Calculated properties

Cr2IrB2 in Immm, orthorhombic was studied in r²SCAN, where its Cr 3d electron count per atom (filled states) equals 4.9, its centre of gravity of the occupied Cr 3d states with respect to the Fermi energy equals -2.44 eV, its Ir 5d electron count per atom (filled states) equals 7.8, its centre of gravity of the occupied Ir 5d states with respect to the Fermi energy equals -4.12 eV, its B 2p electron count per atom (filled states) equals 2.7 and its centre of gravity of the occupied B 2p states with respect to the Fermi energy equals -4.78 eV.